Calculated properties

S in Cu / r²SCAN / change in stacking fault energy per unit solute concentration: -9.20 mJ/m² per at.% / stacking fault energy at zero solute concentration: 51.1 mJ/m² / volume change per solute atom: 3.91 Å3